Calculated properties

Q: What does DFT (r2SCAN) give for Fe2Pt3(010) surface (Fdd2)?
A: The E_vac − EF is 4.51 eV.

Task: estimate the DFT (r2SCAN) result for Th3Si2(201) surface (P4/mbm) (Si termination above Th).
Answer: E_vac − EF 3.30 eV

Q: What does DFT (LDA) give for the (211) surface of TaCr2 (Fd-3m) (no spin)?
A: The E_vac − EF is 4.51 eV.

Task: estimate the DFT-PBEsol result for YbRu2Si2(100) surface (I4/mmm) (4.1 Å thick layer).
Answer: E_vac − EF 4.29 eV

Q: What does r2SCAN+rVV10 give for B2 RhIn(221) surface?
A: The E_vac − EF is 4.51 eV.

Task: estimate the DFT (r2SCAN) result for the (10-10) surface of Hf3IrCu2Al3 (P-62m) (ending in Hf over Cu).
Answer: E_vac − EF 3.49 eV

Task: estimate the DFT (r2SCAN) result for ScRhSi(100) surface (Pnma) (Sc termination above Rh).
Answer: E_vac − EF 2.70 eV

Task: estimate the DFT (r2SCAN) result for Sr2YRh4Sn3(001) surface (P-4m2) (Sr termination above Sn).
Answer: E_vac − EF 1.87 eV

Q: What does DFT (r2SCAN) give for Pd4Se(001) surface (P-42_1c) (half a plane of Se termination above 2 Pd)?
A: The E_vac − EF is 4.94 eV.

Task: estimate the DFT (r2SCAN) result for Li2Sm2Si3(021) surface (Cmcm).
Answer: E_vac − EF 3.08 eV

Task: estimate the DFT (r2SCAN) result for Nb2Al3(001) surface (I4/mmm).
Answer: E_vac − EF 4.41 eV

Task: estimate the DFT (r2SCAN) result for the (101) surface of HfRh4Zn2Ga (P4/mmm) (ending in half a plane of Zn over Rh).
Answer: E_vac − EF 4.42 eV